- Pnma LaCrO3(110) on P63mc AlN(11-20): r²SCAN+rVV10 with HSE06 band edges VBO (film relative to the substrate) -0.20 eV, CBO (film relative to the substrate) -1.44 eV
- rhombohedral RbLaO2(0001) on a cubic CaF2(111) substrate: r²SCAN+rVV10 work of separation 0.177 J/m2, shortest nearest-neighbor distance across the interface 3.26 Å, interfacial dipole -0.0620 eV
- RhSr3O6 in C2/m: r2SCAN mean atoms-in-molecules (AIM) basin volume for Sr 16.8 Å3, mean atoms-in-molecules (AIM) basin volume for Rh 9.5 Å3, mean atoms-in-molecules (AIM) basin volume for O 14.4 Å3
- NaV3(PO4)3 in Ima2: HSE06 computed minimum vertical gap between the valence and conduction bands 0.26 eV
- CrAg3F7 in Cm, (1 0 0) slab, top layer half a layer of F, then F: r2SCAN work function Φ 6.49 eV
- K2ZnNiF6 in Fm-3m: r²SCAN+U 2p orbital population per F atom (occupied states) 5.8, band center ε_2p − E_VBM of occupied F states -3.04 eV
- YCuSe2 in P2/m, Mg on Y's site, site 1a at 0 0 0, in the growth that favours it most: r²SCAN with HSE06 band edges formation energy E_f of the defect with charge 0 for a Fermi level at the top of the valence band 1.13 eV, formation energy E_f of the defect with charge -1 for a Fermi level at the top of the valence band 1.16 eV
- Ag7Sr3Ge4 in C2/m: r2SCAN 4d orbital population per Ag atom (occupied states) 9.8, silver 4d band centre (filled states only, Fermi level at zero) -4.90 eV, 4s orbital population per Ge atom (occupied states) 1.7, germanium 4s band centre (filled states only, Fermi level at zero) -8.30 eV, 4p orbital population per Ge atom (occupied states) 3.6, germanium 4p band centre (filled states only, Fermi level at zero) -2.21 eV
- Na2CN2 in C2/m, at 300 K: r2SCAN volumetric heat capacity at constant volume 2.40 MJ/(m³ K)
- Be2TeS in I-42d, beryllium-site lithium: HSE06 (remark: further charges may be stable) (0/−) level relative to the valence band maximum 0.47 eV, (0/−) level's depth below the conduction band minimum 2.52 eV
- amorphous Hf0.8Ti0.2O2 on 4H-SiC: r²SCAN with hybrid band edges (remark: a learned potential made the glass) valence-band offset ΔEv (hole barrier) 2.039 eV
- YMg2Sr in Fm-3m: PET-OMat-S (machine-learned potential) speed of sound (longitudinal, polycrystalline) 3.926 km/s, shear sound speed (polycrystalline) 2.142 km/s, Debye temperature from elastic constants 225.3 K
- Sr4AlNbO8 in P21/c, N on O's site, site 4e at 0.05 0.71 0.87: r²SCAN with HSE06 band edges ZPL of the conduction-band-to-defect transition (initial charge state 0) 2.82 eV, Franck-Condon shift dFC for capture of an electron by a center of charge 0 1.45 eV, avg. phonon energy (e⁻ capture at q = 0) 55 meV, HR factor S, lower limit (e⁻ capture, charge state 0) 26.1, classical energy barrier to non-radiative electron capture by the defect in charge state 0 0.33 eV, emission peak energy for radiative electron capture in charge state 0 1.37 eV
- Th2LuH6 in I4/mmm: r2SCAN E_f -0.63 eV/atom
- Ir6VNb in P-6m2: r2SCAN bulk elastic modulus 341 GPa
- Ag5IF4 in C2/m: r2SCAN ΔE_hull 10 meV/atom, atomization energy per atom 2.90 eV/atom, ρ 7.45 g cm⁻³, formation energy per atom including spin-orbit coupling -0.980 eV/atom
- PdCoCa2N in P4/mmm: r2SCAN average volume per atom 17.6 Å³/atom
- BiTiO3 in Ima2: r²SCAN+U+rVV10 magnetization M 0.00 μB/atom
- wurtzite-stannite ZnCu2SiS4, using the r²SCAN-relaxed structure: r²SCAN0 computed electronic band gap 3.63 eV; vs experimental value: band gap 3.25 eV (orthorhombic, wurtzite-derived)
- half-Heusler VFeSb(110) on a cubic BAs(110) substrate: r²SCAN+rVV10 work of separation 2.16 J/m2, shortest nearest-neighbor distance across the interface 2.10 Å, interfacial dipole -1.08 eV
- AlInSb2 in R3m: PET-OMat-S (machine-learned potential) total-energy difference E − E_P-4m2 6.70 meV/atom
- Ti4PN2S in P-6m2: r2SCAN C11 346 GPa, C12 103 GPa, C13 132 GPa, C33 382 GPa, C44 164 GPa
- BiCdTe in R-3m: optB86b-vdW ρ 7.22 g cm⁻³, energy above the lowest-energy combination of other phases 92 meV/atom, Fermi-level density of states 0.05 per eV per atom
- SnGa2MgN4 in I-42m: r2SCAN ΔE_hull 44 meV/atom, atomization energy per atom 4.26 eV/atom, ρ 5.59 g cm⁻³, formation energy per atom including spin-orbit coupling -0.531 eV/atom